Calculated properties

Compound	Theory	B_0 [GPa]
1T-VSeS	r2SCAN+rVV10	42